First-principles data

Sn$_4$Ca$_5$ (C2/m, no. 12) by r²SCAN -> N(E$_F$) including spin-orbit coupling 0.34 per eV per atom
Y2ScZrSb4 (P2/m) by r2SCAN+rVV10 -> N(E$_F$) including spin-orbit coupling 0.30 per eV per atom
Rb$_5$Np$_2$O$_{12}$ (C2/m, no. 12) by r²SCAN -> N(E$_F$) including spin-orbit coupling 0.34 per eV per atom
AuAgLa (Pmma, no. 51) by r²SCAN -> N(E$_F$) including spin-orbit coupling 0.69 per eV per atom
ScY$_2$Sb$_3$ (C2/m, no. 12) by r2SCAN+rVV10 -> N(E$_F$) including spin-orbit coupling 0.12 per eV per atom
SnGa$_3$Ag$_4$La$_2$ (P$\bar{4}$m2, no. 115) by r²SCAN -> N(E$_F$) including spin-orbit coupling 0.51 per eV per atom
TaHfTe$_4$ (P2/m, no. 10) by r2SCAN+rVV10 -> N(E$_F$) including spin-orbit coupling 0.45 per eV per atom
PtIrLa (Imma, no. 74) by r²SCAN -> N(E$_F$) including spin-orbit coupling 0.18 per eV per atom, cohesive energy including spin-orbit coupling 6.05 eV atom⁻¹
SnY$_6$Se$_5$ (C2/m, no. 12) by r2SCAN+rVV10 -> N(E$_F$) including spin-orbit coupling 0.39 per eV per atom
Pt$_2$Ni$_5$ (C2/c, no. 15) by r²SCAN -> N(E$_F$) including spin-orbit coupling 1.08 per eV per atom, cohesive energy including spin-orbit coupling 4.77 eV atom⁻¹
PdLi$_2$Sb (F$\bar{4}$3m, no. 216) by r²SCAN -> N(E$_F$) including spin-orbit coupling 0.31 per eV per atom
RhIr2Al8 (Immm) by r²SCAN -> N(E$_F$) including spin-orbit coupling 0.21 per eV per atom, cohesive energy including spin-orbit coupling 4.94 eV atom⁻¹
Ca2Ir2Cu (Immm) by r²SCAN -> N(E$_F$) including spin-orbit coupling 0.37 per eV per atom, cohesive energy including spin-orbit coupling 4.57 eV atom⁻¹
ZrHf$_2$N$_2$ (R$\bar{3}$m, no. 166) by r²SCAN -> N(E$_F$) including spin-orbit coupling 0.27 per eV per atom, cohesive energy including spin-orbit coupling 7.06 eV atom⁻¹
SnAg$_2$Ca$_4$ (R$\bar{3}$m, no. 166) by r²SCAN -> N(E$_F$) including spin-orbit coupling 0.28 per eV per atom
SnGa$_3$Au$_7$ (C2/m, no. 12) by r²SCAN -> N(E$_F$) including spin-orbit coupling 0.31 per eV per atom
CoSc$_6$Sb$_2$ (P$\bar{6}$2m, no. 189) by r²SCAN -> N(E$_F$) including spin-orbit coupling 0.60 per eV per atom
Cu$_5$Pt$_2$Mn (Pbam, no. 55) by r²SCAN -> N(E$_F$) including spin-orbit coupling 0.28 per eV per atom, cohesive energy including spin-orbit coupling 4.36 eV atom⁻¹
InBi (Immm) by r2SCAN+rVV10 -> N(E$_F$) including spin-orbit coupling 0.44 per eV per atom
AuHf$_7$C$_5$ (Cmcm, no. 63) by r²SCAN -> N(E$_F$) including spin-orbit coupling 0.26 per eV per atom
Sn$_2$PtRh (P$\bar{3}$m1, no. 164) by r²SCAN -> N(E$_F$) including spin-orbit coupling 0.39 per eV per atom
BiAu$_2$BaAs (P2$_1$/m, no. 11) by r2SCAN+rVV10 -> N(E$_F$) including spin-orbit coupling 0.27 per eV per atom
U$_2$PN$_2$ (P$\bar{3}$m1, no. 164) by r²SCAN -> N(E$_F$) including spin-orbit coupling 0.57 per eV per atom
Mg3In4Sn (C2/m) by r²SCAN -> N(E$_F$) including spin-orbit coupling 0.39 per eV per atom
AgCu$_4$Sr$_2$Sb$_3$ (P$\bar{4}$m2, no. 115) by r²SCAN -> N(E$_F$) including spin-orbit coupling 0.26 per eV per atom
Ga$_3$Hf$_2$ (P4/m, no. 83) by r²SCAN -> N(E$_F$) including spin-orbit coupling 0.46 per eV per atom
IrCo (P$\bar{6}$m2, no. 187) by r²SCAN -> N(E$_F$) including spin-orbit coupling 0.83 per eV per atom, cohesive energy including spin-orbit coupling 5.51 eV atom⁻¹
full-Heusler SnCaLi$_2$ by r²SCAN -> N(E$_F$) including spin-orbit coupling 0.03 per eV per atom
SnInMg$_3$ (P2$_1$/m, no. 11) by r²SCAN -> N(E$_F$) including spin-orbit coupling 0.37 per eV per atom
ScCe$_3$Tl$_3$S$_8$ (R$\bar{3}$m, no. 166) by r2SCAN+rVV10 -> N(E$_F$) including spin-orbit coupling 0.99 per eV per atom
HfCr$_2$Tl$_3$Se$_6$ (C2/m, no. 12) by r²SCAN -> N(E$_F$) including spin-orbit coupling 0.22 per eV per atom
Bi$_4$Mg$_3$Sr$_2$ (Cmce, no. 64) by r2SCAN+rVV10 -> N(E$_F$) including spin-orbit coupling 0.29 per eV per atom